Simulation summary

a-PTeSe8 | r2SCAN+rVV10 (remark: a learned potential made the glass) | S_vib(300 K) 5.22 k_B per atom | ZPE 26.4 meV atom⁻¹
CrRh3Ir6 (P21/m, monoclinic) | DFT (r2SCAN) | energy above the ground-state hull 32 meV atom⁻¹ | cohesive energy 6.34 eV atom⁻¹ | electronic density of states at the Fermi level N(E_F) 0.90 per eV per atom | bare electronic specific heat coefficient γ 21.3 mJ/(mol K²) | calculated density 18.1 g/cm3 | ΔE_f with SOC -0.094 eV atom⁻¹
AgSn2Se4 (I-4, tetragonal) | r2SCAN+rVV10 | energy above the ground-state hull 108 meV atom⁻¹ | cohesive energy 3.27 eV atom⁻¹ | electronic density of states at the Fermi level N(E_F) 0.34 per eV per atom | bare electronic specific heat coefficient γ 5.60 mJ/(mol K²) | calculated density 5.60 g/cm3 | ΔE_f with SOC -0.282 eV atom⁻¹
SrBe2PAs (I4mm, tetragonal) | DFT (r2SCAN) | third-law entropy at 298.15 K 128.50 J/(mol K)